Simulation summary

When hexagonal La6PdZn2 (No. 189) is calculated with r2SCAN, the energy above the hull (EAH) is 52 meV atom⁻¹, the cohesive energy is 3.71 eV per atom, the electronic DOS g(E_F) is 0.95 per eV per atom, the unenhanced Sommerfeld coefficient γ is 20.07 mJ/(mol K²) and the ρ_calc is 6.75 g cm⁻³.
When Sc4PdGa3 (Pmm2) is calculated with r2SCAN, the energy above the hull (EAH) is 22 meV atom⁻¹, the cohesive energy is 4.31 eV per atom, the electronic DOS g(E_F) is 0.60 per eV per atom, the unenhanced Sommerfeld coefficient γ is 11.28 mJ/(mol K²) and the ρ_calc is 5.33 g cm⁻³.
When orthorhombic Ni2Al2Si (No. 59) is calculated with r2SCAN, the energy above the hull (EAH) is 57 meV atom⁻¹, the cohesive energy is 4.78 eV per atom, the electronic DOS g(E_F) is 0.30 per eV per atom, the unenhanced Sommerfeld coefficient γ is 3.50 mJ/(mol K²) and the ρ_calc is 5.09 g cm⁻³.
We ran r²SCAN+rVV10 on rhombohedral Y8PdGe3Te4 (No. 166) and found that its energy above the hull (EAH) is 57 meV atom⁻¹, its cohesive energy is 5.18 eV per atom, its electronic DOS g(E_F) is 0.43 per eV per atom, its unenhanced Sommerfeld coefficient γ is 16.3 mJ/(mol K²), its ρ_calc is 5.90 g cm⁻³ and its formation enthalpy with spin-orbit coupling is -1.339 eV per atom.
We ran r2SCAN on orthorhombic MgNi14Cu (No. 38) and found that its energy above the hull (EAH) is 59 meV atom⁻¹, its cohesive energy is 4.39 eV per atom, its electronic DOS g(E_F) is 1.03 per eV per atom, its unenhanced Sommerfeld coefficient γ is 38.7 mJ/(mol K²) and its ρ_calc is 8.68 g cm⁻³.
We ran r2SCAN on orthorhombic YPtSn4 (No. 63) and found that its energy above the hull (EAH) is 130 meV atom⁻¹, its cohesive energy is 4.27 eV per atom, its electronic DOS g(E_F) is 0.44 per eV per atom, its unenhanced Sommerfeld coefficient γ is 6.18 mJ/(mol K²), its ρ_calc is 8.51 g cm⁻³ and its formation enthalpy with spin-orbit coupling is -0.450 eV per atom.
We ran r2SCAN on tetragonal Ca3ScSn12 (No. 123) and found that its energy above the hull (EAH) is 71 meV atom⁻¹, its cohesive energy is 3.41 eV per atom, its electronic DOS g(E_F) is 0.32 per eV per atom, its unenhanced Sommerfeld coefficient γ is 12.2 mJ/(mol K²), its ρ_calc is 6.35 g cm⁻³ and its formation enthalpy with spin-orbit coupling is -0.323 eV per atom.
We ran r2SCAN on tetragonal LaCo2B2N (No. 139) and found that its energy above the hull (EAH) is 73 meV atom⁻¹, its cohesive energy is 5.78 eV per atom, its electronic DOS g(E_F) is 0.19 per eV per atom, its unenhanced Sommerfeld coefficient γ is 2.76 mJ/(mol K²) and its ρ_calc is 7.34 g cm⁻³.
We ran r2SCAN on orthorhombic Zr13Bi3 (No. 38) and found that its energy above the hull (EAH) is 75 meV atom⁻¹, its cohesive energy is 5.22 eV per atom, its electronic DOS g(E_F) is 0.99 per eV per atom, its unenhanced Sommerfeld coefficient γ is 37.3 mJ/(mol K²), its ρ_calc is 7.97 g cm⁻³ and its formation enthalpy with spin-orbit coupling is -0.148 eV per atom.
We ran r2SCAN on monoclinic Y2CuAgSn2 (No. 6) and found that its energy above the hull (EAH) is 32 meV atom⁻¹, its cohesive energy is 4.23 eV per atom, its electronic DOS g(E_F) is 0.13 per eV per atom, its unenhanced Sommerfeld coefficient γ is 1.80 mJ/(mol K²), its ρ_calc is 6.82 g cm⁻³ and its formation enthalpy with spin-orbit coupling is -0.643 eV per atom.
When Pr2Zn5Sn (Cmcm) is calculated with r2SCAN (remark: 4f levels left out), the energy above the hull (EAH) is 0.0 meV atom⁻¹, the electronic DOS g(E_F) is 0.41 per eV per atom, the unenhanced Sommerfeld coefficient γ is 7.84 mJ/(mol K²), the ρ_calc is 7.22 g cm⁻³ and the formation enthalpy with spin-orbit coupling is -0.509 eV per atom.
We ran r2SCAN on Ba5Ga5Sb (P-6m2) and found that its energy above the hull (EAH) is 16 meV atom⁻¹, its cohesive energy is 3.15 eV per atom, its electronic DOS g(E_F) is 0.23 per eV per atom, its unenhanced Sommerfeld coefficient γ is 5.8 mJ/(mol K²), its ρ_calc is 5.65 g cm⁻³ and its formation enthalpy with spin-orbit coupling is -0.699 eV per atom.
When orthorhombic Rb2N3 (No. 43) is calculated with r²SCAN+rVV10, the energy above the hull (EAH) is 97 meV atom⁻¹, the cohesive energy is 3.33 eV per atom, the electronic DOS g(E_F) is 0.20 per eV per atom, the unenhanced Sommerfeld coefficient γ is 2.40 mJ/(mol K²) and the ρ_calc is 1.84 g cm⁻³.
We ran r2SCAN on tetragonal Zr3Ti2Zn (No. 123) and found that its energy above the hull (EAH) is 34 meV atom⁻¹, its cohesive energy is 4.72 eV per atom, its electronic DOS g(E_F) is 1.15 per eV per atom, its unenhanced Sommerfeld coefficient γ is 16.20 mJ/(mol K²) and its ρ_calc is 6.03 g cm⁻³.
When orthorhombic V3Ru3Ir2 (No. 47) is calculated with r2SCAN, the energy above the hull (EAH) is 76 meV atom⁻¹, the cohesive energy is 6.22 eV per atom, the electronic DOS g(E_F) is 0.89 per eV per atom, the unenhanced Sommerfeld coefficient γ is 16.72 mJ/(mol K²), the ρ_calc is 12.8 g cm⁻³ and the formation enthalpy with spin-orbit coupling is -0.333 eV per atom.
We ran r2SCAN on tetragonal RbNa3(O2)4 (No. 139) and found that its energy above the hull (EAH) is 27 meV atom⁻¹, its cohesive energy is 3.07 eV per atom, its electronic DOS g(E_F) is 0.36 per eV per atom, its unenhanced Sommerfeld coefficient γ is 10.1 mJ/(mol K²) and its ρ_calc is 2.65 g cm⁻³.